First-principles data

Formula  Space group  System  Method  Remark  Result
CdMgZnSSe2  Cc, #9  uniaxial ε_[010] = +1.5%, ε_⊥ = 0  r2SCAN  -  calculated energy band gap 2.08 eV
La2Mn17  R-3m  -  PBEsol  doubtful  density of electronic states g(E) within roughly 0.4 eV on either side of the Fermi level 1.181 states/eV per atom; spin polarization around the Fermi energy 1.02 %; Hill-averaged shear modulus G_H 67.91 GPa; E_VRH 176.6 GPa; C11 239.7 GPa; C12 101.3 GPa
BiSnBS4  P21, #4  -  r2SCAN+rVV10  -  ΔE_f -0.49 eV/atom
Cu2NbV3(PO4)6  P1, #1  -  r2SCAN+U  -  C11 181 GPa; C12 57.3 GPa; C13 50.4 GPa; C22 164 GPa; C23 55.9 GPa; C33 111 GPa
C12H14N4O6Cd  P-1, #2  -  r2SCAN+D3(BJ)  -  volumetric mass density 1.974 g/cc; mean nearest-neighbour distance 1.183 Å; a-axis lattice constant 4.926 Å; unit cell dimension b 6.364 Å; c-axis length 12.62 Å; average nearest-neighbor distance at the 6-coordinate Cd site 2.313 Å
CaSnS2  Pmn21, #31  -  r2SCAN  -  ΔE_f -1.41 eV/atom
2H-molybdenum disulfide  P63/mmc, #194  defect pair of a tantalum-for-molybdenum substitution and a sulfur vacancy  HSE06  at or just beyond a band edge in HSE06  transition level ε(−1/0) measured from the VBM -0.01 eV; transition level ε(−1/0) measured down from the CBM 1.44 eV
wurtzite magnesium selenide  -  bromine-for-selenium substitution  HSE06  -  transition level ε(0/+1) measured from the VBM 3.62 eV; transition level ε(0/+1) measured down from the CBM 0.07 eV
HfTa3B4  Pmm2, #25  -  r2SCAN  -  CIELAB lightness 75; CIELAB red-green coordinate a* 3; CIELAB b* 5; C* (CIELAB color) 6
zinc-blende aluminum arsenide  F-43m, #216  defect pair of an oxygen-for-arsenic substitution and a tellurium-for-arsenic substitution  HSE06  the host may rearrange around O_As–Te_As(0)  transition level ε(0/+2) measured from the VBM 0.90 eV; transition level ε(0/+2) measured down from the CBM 1.19 eV
lead telluride  P63/mmc, #194  -  HSE06+SOC  -  thermoelectric power of the undoped crystal at 600 K 4 μV K⁻¹; thermoelectric power of the undoped crystal at 900 K 2 μV K⁻¹
YGeSb  Cmcm, #63  -  r2SCAN  -  Y 4d partial density of states at the Fermi level per eV per Y atom 0.30; Ge 4s partial density of states at the Fermi level per eV per Ge atom 0.009; Ge 4p partial density of states at the Fermi level per eV per Ge atom 0.16; Sb 5s partial density of states at the Fermi level per eV per Sb atom 0.049; Sb 5p partial density of states at the Fermi level per eV per Sb atom 0.21